Calculated properties

compound  symmetry  system  method  mean atomic volume [Å³ per atom]
B2 cobalt monoaluminide  -  -0.5% biaxial strain in the (001) plane  rVV10  11.6
BaLaON  P21/c  -  PBE  23.3
CsNb₂RuS₃  Pm, No. 6  -  r2SCAN+rVV10  23.9
YGaN2  P-4m2  -0.75% biaxial strain in the (110) plane  PBEsol  14.4